{"formula": "LaCaBa(100) surface", "sg": "P4/nmm", "case": "7.8 Å film", "xc": "PBEsol", "surface energy γ [J m-2]": 0.59}
{"formula": "6H-zinc monoselenide(21-30) surface", "sg": "P63mc", "case": "terminated by half a layer of ZnSe over ZnSe", "experiment": "ZnSe (F-43m): surface energy 0.6 J/m² ((110) face, fracture energy, fracture experiments)", "xc": "r²SCAN", "surface energy γ [J m-2]": 0.47}